Calculated properties

crystal; expt.; functional; remark; result
orthorhombic V₃B₄ (001) on orthorhombic VB (010); -; r2SCAN+rVV10; -; "work of separation 8.55 J/m²; shortest distance across 2.31 Å; contact potential 0.127 eV"
orthorhombic Nb₃B₄ (001) on hexagonal AlN (10-10); -; r2SCAN+rVV10; this method failed a lab check: work of separation; work of separation 2.82 J/m²
F-43m GaSb(110) on P4/nmm LaCuOSe(100); -; r2SCAN+rVV10; -; "work of separation 0.509 J/m²; shortest distance across 2.61 Å; interface dipole 0.913 eV"
tetragonal Sn (100) on sulvanite-type Cu₃TaTe₄ (110); -; r2SCAN+rVV10; this method failed a lab check: work of separation; work of separation 0.607 J/m²
normal spinel MgIn₂S₄ (100) on tetragonal PtS (101); -; r2SCAN+rVV10; -; "work of separation 0.820 J/m²; shortest distance across 2.10 Å; interface dipole 0.508 eV"
cubic PbTe (100) on tetragonal Ba₂ZrO₄ (001); -; r2SCAN+rVV10; -; "work of separation 0.53 J/m²; shortest distance across 2.36 Å; interface dipole 1.98 eV"
rhombohedral NaInS₂ (10-11) on monoclinic Y₂Si₂O₇ (110); -; r2SCAN+rVV10; -; "work of separation 0.686 J/m²; shortest distance across 2.20 Å; interface dipole -0.694 eV"
Sn(100) on PtSi(210) (MnP structure); -; r2SCAN+rVV10; -; "work of separation 1.49 J/m²; work of adhesion (at most twice the metal's surface energy) 1.19 J/m²; contact angle 0 degrees; spacing 1.97 Å"
R-3m KPrO2(10-14) on F-43m InAs(110); -; r2SCAN+rVV10; -; "work of separation 0.565 J/m²; shortest distance across 2.10 Å; interface dipole -1.70 eV"
I-42d CuBSe2(110) on R-3m RbLuSe2(10-14); -; r2SCAN+rVV10; -; "work of separation 0.380 J/m²; shortest distance across 2.05 Å; interface dipole 0.912 eV"
CaF2-type NiSi₂ (110) on cubic GaSb (110); -; r2SCAN+rVV10; this method failed a lab check: work of separation; work of separation 1.08 J/m²
face-centered cubic Au (110) on wurtz-stannite Cu₂MgSiSe₄ (110), lattice match 3; -; r2SCAN+rVV10; this method failed a lab check: work of separation; work of separation 0.914 J/m²
CuPd (110)/Fe2P-structured Pd₂Si (10−11) stack; -; r2SCAN+rVV10; -; "work of separation 2.94 J/m²; work of adhesion (at most twice the metal's surface energy) 2.94 J/m²; contact angle 59 degrees; spacing 1.75 Å"
Pm-3m AuZn(110) on Pa-3 ZnSe2(110), fit 2; -; r2SCAN+rVV10; this method failed a lab check: work of separation; work of separation 1.15 J/m²
chalcopyrite AgAlTe₂ (103) on monoclinic Ga₂O₃ (100); -; r2SCAN+rVV10; -; "work of separation 0.39 J/m²; shortest distance across 1.83 Å; interface dipole 0.66 eV"
cubic ZnSe (110) on tetragonal Cu₂ZnGeSe₄ (101), lattice match 3; -; r2SCAN+rVV10; -; "work of separation 0.477 J/m²; shortest distance across 2.41 Å; interface dipole -0.501 eV"
P-31m Li2ZrF6(10-10) on P-3m1 La2O3(0001); -; r2SCAN+rVV10; -; "work of separation 0.53 J/m²; shortest distance across 1.90 Å; interface dipole -0.12 eV"
tetragonal AgInSe₂ (110) on cubic RbH (110); -; r2SCAN+rVV10; -; "work of separation 1.01 J/m²; shortest distance across 1.77 Å; interface dipole 3.28 eV"
zinc-blende BN (110) on cubic ZnTe (110); -; r2SCAN+rVV10; -; "work of separation 0.26 J/m²; shortest distance across 3.25 Å; interface dipole 0.26 eV"
Au (111)/B-terminated aluminium diboride-structured ZrB₂ (0001) stack; -; r2SCAN+rVV10; -; "work of separation 2.73 J/m²; contact angle 0 degrees; spacing 2.17 Å"
Pb (111)/Al₂O₃ (100) (β-gallia type) stack; Pb on Al2O3 (α): work of adhesion 0.19 J/m² ((0001) face, liquid metal, in Ar + H2, sessile drop contact angle); r2SCAN+rVV10; this method failed a lab check: a work of adhesion's change between two substrates; "work of separation 0.370 J/m²; work of adhesion (at most twice the metal's surface energy) 0.374 J/m²; contact angle 101 degrees"
cubic BaTe (100) on tetragonal Sr₄P₂O (001); -; r2SCAN+rVV10; -; "work of separation 0.951 J/m²; shortest distance across 3.21 Å; interface dipole 0.813 eV"
two-layer PdPS; -; r2SCAN+rVV10; this method failed a lab check: work of separation; work of separation 0.453 J/m²
ZrNBr bilayer (space group No. 59); -; r2SCAN+rVV10; -; "work of separation 0.223 J/m²; shear stiffness 15.8 GPa/nm; gap between the layers' outermost nuclei 2.77 Å"